DFT results

1. Ga$_{2}$CuPd$_{3}$ [P4/mmm, No. 123], Cu-site Pt, 1 in 4: SevenNet-0 (machine-learned potential) energy of substitution -0.09 eV
2. NpUCe$_{2}$N$_{6}$ [P2$_{1}$/c, No. 14]: DFT-r2SCAN N-2p N(E$_{F}$) per eV per N atom 0.007
3. AuCa$_{2}$As [Fm$\bar{3}$m, No. 225]: DFT-r2SCAN mean longitudinal optical phonon energy 22 meV
4. AlGaO$_{3}$ [Pmn2$_{1}$, No. 31]: HSE06+BSE E$_{b}$ (lowest direct exciton) 0.880 eV, energy of the first bright exciton 3.532 eV, n(589 nm) with excitonic effects 1.694